* Ca2Fe3Mn5O24Sr6 in P2: r2SCAN+U calculated whole band gap of the insulating spin 1.00 eV
* CoPaRbS3 in Cmcm: r²SCAN calculated whole band gap of the insulating spin 1.99 eV
* Br6LiMnSr in P312: r2SCAN+U+rVV10 calculated whole band gap of the insulating spin 3.97 eV
* AlO28S8Sr2 in P21/c: r²SCAN calculated whole band gap of the insulating spin 6.68 eV